Calculated properties

We ran r2SCAN on Ge₂N₆Ti₃ (space group R-3m) and found that its total spin moment is 0.00 μB per formula unit.

When Fe6PtNi (space group I4/mmm) is calculated with PBEsol+SOC (remark: another spin order may be lower), the total spin moment is 15.74 μB per formula unit.

When gallium sesquitelluride (space group Cc) is calculated with r2SCAN+rVV10, the total spin moment is 0.00 μB per formula unit.

We ran PBE+U on CaMn₃O₁₂Zr₄ (space group Im-3) (remark: another spin order may be lower) and found that its total spin moment is 5.0 μB per formula unit.